Simulation summary

When Bi$_3$Sb$_2$I$_2$F$_{13}$ (space group Cc) is calculated with r2SCAN+D4, the unit-cell volume (Z = 4) is 1379 Å³.

When BaSrInTaO$_6$ (space group I4/mmm) is calculated with MACE-MPA-0 (machine-learned potential), the unit-cell volume is 582.8 Å³ and the number of formula units Z is 4.

We ran PET-OMAD-S (machine-learned potential) on ordered Sc$_{0.75}$In$_{0.25}$N (space group P4/mmm) and found that its unit-cell volume is 92.13 Å³ and its number of atoms in the cell is 8.

When ordered Hf$_{0.75}$Zr$_{0.25}$N (space group P6$_3$/mmc) is calculated with r²SCAN, the unit-cell volume (16 atoms) is 187.7 Å³ and the volume per atom is 11.73 Å³.

We ran rigid-ion Morse (force field) on LiCuO (space group I4/mmm) and found that its unit-cell volume (Z = 8) is 284.2 Å³.

We ran HSE on table salt (space group P4$_2$/mnm) and found that its unit-cell volume is 250.7 Å³ and its number of formula units Z is 4.

We ran GGA-PBEsol on Ag$_2$Sb$_2$MnSe$_6$ (space group C2/m) and found that its unit-cell volume is 500.2 Å³ and its number of atoms in the cell is 22.

We ran r²SCAN on MoTa$_2$W$_3$ (space group P4/mmm) and found that its unit-cell volume is 98.56 Å³ and its number of formula units Z is 1.

We ran r²SCAN on Li3PtAl (space group R3m) and found that its unit-cell volume (hexagonal axes) is 220.1 Å³ and its number of atoms in the cell is 15.

We ran GGA-PBEsol on LiMgLa$_2$Ir$_2$Si$_4$ (space group C222) and found that its unit-cell volume is 355.8 Å³, its number of atoms in the cell is 20 and its volume per atom is 17.79 Å³.

We ran GGA-PBEsol on Ba$_3$SeO$_6$ (space group R-3) and found that its unit-cell volume (hexagonal axes) is 466.5 Å³, its number of formula units Z is 3 and its volume per atom is 15.55 Å³.

We ran r2SCAN+D3(BJ) on ZrReS$_4$ (space group Cm) and found that its unit-cell volume is 234.0 Å³ and its number of formula units Z is 2.

We ran r²SCAN on NiIr (space group I4$_1$/amd) and found that its unit-cell volume is 99.04 Å³ and its number of atoms in the cell is 8.

We ran r²SCAN on KSCl$_5$ (space group C2) and found that its unit-cell volume is 373.1 Å³ and its number of atoms in the cell is 14.

We ran RPBE on Ti$_2$Nb$_2$VN$_5$ (space group I4mm) and found that its unit-cell volume (20 atoms) is 203.9 Å³ and its volume per atom is 10.19 Å³.

When Fe$_4$NiP (space group P-3m1) is calculated with r²SCAN, the unit-cell volume (6 atoms) is 67.20 Å³.

When Sc6Se2S3 (space group C2/m) is calculated with GGA-PBEsol, the unit-cell volume is 421.7 Å³, the number of formula units Z is 2 and the volume per atom is 19.17 Å³.

When MgAl$_2$SiP$_4$ (space group Pmn2$_1$) is calculated with r²SCAN, the unit-cell volume is 332.2 Å³ and the number of atoms in the cell is 16.

When tetragonal zircon bismuth orthovanadate (space group I4$_1$/amd) is calculated with HSE, the unit-cell volume is 342.8 Å³, the number of formula units Z is 4 and the volume per atom is 14.29 Å³.

We ran r²SCAN on SrRu2Ge2 (space group P4/nmm) and found that its unit-cell volume (Z = 2) is 188.0 Å³.

When Mo3Fe (space group Pm-3n) is calculated with r²SCAN, the unit-cell volume (Z = 2) is 118.2 Å³.

When Sc$_2$NiP (space group Amm2) is calculated with LDA, the unit-cell volume is 125.2 Å³ and the number of formula units Z is 2.

When TaWS$_2$Se$_2$ (space group P3m1) is calculated with LDA, the unit-cell volume (6 atoms) is 113.9 Å³.

When Ca$_2$MgPdCu (space group Imm2) is calculated with GGA-PBE, the unit-cell volume (Z = 2) is 232.3 Å³.

We ran MS0 on GaAsTe2 (space group R-3m) and found that its unit-cell volume (hexagonal axes) is 304.2 Å³ and its number of formula units Z is 3.

When NiAl3V4O16 (space group P-1) is calculated with r2SCAN+U, the unit-cell volume is 260.9 Å³ and the number of formula units Z is 1.

We ran r2SCAN+rVV10 on Cs$_4$ThNp$_3$Se$_8$ (space group R-3m) and found that its unit-cell volume (hexagonal axes, Z = 3) is 1618 Å³.

When K3La3HfSe8 (space group R-3m) is calculated with r2SCAN+rVV10, the unit-cell volume (hexagonal axes) is 1461 Å³ and the number of formula units Z is 3.

When Rb$_2$LaBiTe$_2$S$_2$ (space group P2/m) is calculated with GGA-PBEsol, the unit-cell volume (8 atoms) is 275.1 Å³.

We ran GGA-PBE on VIrSi (space group P-62m) and found that its unit-cell volume (9 atoms) is 126.5 Å³.

We ran GGA-PBE on La$_4$PbSb$_2$ (space group I-42d) and found that its unit-cell volume is 935.8 Å³ and its number of formula units Z is 4.

When Y2Mg3Ge3O12 (space group I41/acd) is calculated with r²SCAN, the unit-cell volume is 1816 Å³ and the number of atoms in the cell is 160.